Computed values

formula; space group; case; theory; result
Ba2BiGaO6; Fm-3m; -; hybrid DFT (HSE06); calculated minimum direct band gap 0.31 eV
Mn3NbO8; Immm, no. 71; -; hybrid DFT (HSE06); "calculated minimum direct band gap 1.45 eV; mass per unit volume 5.29 g/cm^3; E_hull (compound itself excluded from the hull) 29 meV/atom"
Pu2O5; C2/c, no. 15; -; hybrid DFT (HSE06); calculated minimum direct band gap 2.33 eV
CuNi4O5; P-1; -; r2SCAN+U; calculated minimum direct band gap 1.54 eV
skutterudite Ge3Ir2Se3; -; -; hybrid DFT (HSE06); "calculated minimum direct band gap 1.40 eV; calculated electronic band gap Eg with SOC included 1.41 eV; calculated smallest direct gap including spin–orbit coupling (SOC) 1.41 eV"
Ca2MgF6; P4_2/mnm, no. 136; -; hybrid DFT (HSE06); "calculated minimum direct band gap 9.04 eV; calculated electronic band gap Eg with SOC included 9.04 eV"
Ga2GePo; I-42d, no. 122; -; hybrid DFT (HSE06); "calculated minimum direct band gap 0.21 eV; calculated electronic band gap Eg with SOC included 0.00 eV"
Ti2Si2O7; C2/m, no. 12; -; hybrid DFT (HSE06); calculated minimum direct band gap 3.22 eV
Ac2MgRuO6; Fm-3m, no. 225; -; hybrid DFT (HSE06); calculated minimum direct band gap 1.92 eV
Cs2In2Bi2O; C2/m, no. 12; -; hybrid DFT (HSE06); "calculated minimum direct band gap 0.91 eV; calculated electronic band gap Eg with SOC included 0.33 eV; calculated smallest direct gap including spin–orbit coupling (SOC) 0.33 eV"
RbCeAuSe3; Cmcm, no. 63; -; r2SCAN+rVV10; "calculated minimum direct band gap 0.73 eV; calculated electronic band gap Eg with SOC included 0.58 eV"
marcasite-type OsSb2; -; r²SCAN-relaxed geometry; PBE0; calculated minimum direct band gap 2.07 eV